Computed values

Within DFT-r2SCAN, Eu4MgC3P2 [Pnma] is found to have a cell volume V of 785.2 Å³, a number of atoms in the cell of 40 and a volume per atom of 19.63 Å³.
Within DFT-PBEsol, Zr2InB2 [Cmmm] is found to have a cell volume V (10 atoms) of 147.6 Å³.
Cr3Si-type V3Ge was studied in PET-OMAD-S (machine-learned potential), where its cell volume V (8 atoms) equals 104.0 Å³.
Within DFT-PBEsol, HfGeSi4N8 [I-4] is found to have a cell volume V (Z = 2) of 299.2 Å³.
CuScS2 [P2/m] was studied in r2SCAN+rVV10, where its cell volume V (8 atoms) equals 143.3 Å³ and its volume per atom equals 17.91 Å³.
Within DFT-PBEsol, TaMoCo6 [P-6m2] is found to have a cell volume V of 90.86 Å³ and a number of atoms in the cell of 8.
Ru4Cu3NiP4 [P-43m] was studied in DFT-PBEsol, where its cell volume V (Z = 1) equals 156.6 Å³.
Within DFT-r2SCAN, CeTcFeB6 [Imm2] is found to have a cell volume V (18 atoms) of 170.5 Å³.
Within r2SCAN+rVV10, C10H10N4O2 [C2/c] is found to have a cell volume V of 917.3 Å³, a number of formula units Z of 4 and a volume per atom of 8.820 Å³.
BaYMnO4 [Pnma] was studied in r2SCAN+U, where its cell volume V (56 atoms) equals 767.8 Å³.
Within DFT-HSE06, RbLiZnO2 [C2/m] is found to have a cell volume V of 275.9 Å³, a number of formula units Z of 4 and a volume per atom of 13.80 Å³.
Within rSCAN, SnTiCl6 [Fm-3m] is found to have a cell volume V of 1080 Å³ and a number of atoms in the cell of 32.
HfZr2Ti3H6 [Pm] was studied in DFT-PBE, where its cell volume V equals 138.1 Å³, its number of formula units Z equals 1 and its volume per atom equals 11.51 Å³.
Within DFT-PBE, GaBO2S [Ima2] is found to have a cell volume V of 281.2 Å³ and a number of atoms in the cell of 20.
Within rSCAN, purple plague (AuAl2) [Fm-3m] is found to have a cell volume V of 218.1 Å³ and a number of atoms in the cell of 12.
GeSi5 [P3m1] was studied in GFN1-xTB (tight binding), where its cell volume V (12 atoms) equals 268.0 Å³.
Within DFT-HSE06, HfCr4Al3 [P4/mmm] (remark: doubtful: it relaxed to a cell whose proportions differ from the given one's by over 8%) is found to have a cell volume V of 125.4 Å³ and a number of atoms in the cell of 8.
MgNb [P4/nmm] was studied in DFT-r2SCAN, where its cell volume V equals 1631 Å³, its number of atoms in the cell equals 80 and its volume per atom equals 20.39 Å³.
Within DFT-r2SCAN, neodymium hexaboride [Pm-3m] is found to have a cell volume V of 70.35 Å³ and a number of formula units Z of 1.
Within DFT-r2SCAN, Y3Ag8 [C2/m] is found to have a cell volume V (22 atoms) of 449.0 Å³ and a volume per atom of 20.41 Å³.
Within DFT-r2SCAN, LiAlC4N4 [P-43m] is found to have a cell volume V of 207.7 Å³, a number of formula units Z of 1 and a volume per atom of 20.77 Å³.
Within PBEsol+D3, O [P41212] is found to have a cell volume V of 124.5 Å³ and a number of atoms in the cell of 8.
Ba2Y2Ge2O [I4/mmm] was studied in DFT-PBEsol, where its cell volume V equals 371.3 Å³ and its number of atoms in the cell equals 14.
Mg2WN3 [C2/c] was studied in SG4, where its cell volume V (Z = 4) equals 281.3 Å³.
cesium hexabromouranate(IV) [Fm-3m] was studied in DFT-r2SCAN, where its cell volume V (Z = 4) equals 1404 Å³.
hexagonal tricobalt nitride was studied in DFT-r2SCAN, where its cell volume V (Z = 2) equals 76.13 Å³.
Within HSE03, Sc6As3TeSe2 [C2/m] is found to have a cell volume V (Z = 2) of 508.7 Å³.
PbTiS3 [P4mm] was studied in MACE-MPA-0 (machine-learned potential), where its cell volume V equals 123.8 Å³, its number of atoms in the cell equals 5 and its volume per atom equals 24.75 Å³.
TiMnSb [Pnma] was studied in DFT-PBEsol, where its cell volume V (12 atoms) equals 198.7 Å³ and its volume per atom equals 16.56 Å³.
Ba3Al2Si2 [Immm] was studied in PBE+D3, where its cell volume V equals 431.9 Å³ and its number of formula units Z equals 2.
ordered Si0.5Sn0.375Ge0.125 [P1] was studied in DFT-HSE06, where its cell volume V (8 atoms) equals 202.3 Å³.
nickel niobate [P42/mnm] was studied in r2SCAN+U+rVV10, where its cell volume V equals 202.1 Å³, its number of atoms in the cell equals 18 and its volume per atom equals 11.23 Å³.